Calculated properties

## CsTlY2Se4 [P-6m2]
PET-OMAD-S (machine-learned potential) results
volume of the unit cell (Z = 1): 235.2 Å³
volume per atom: 29.40 Å³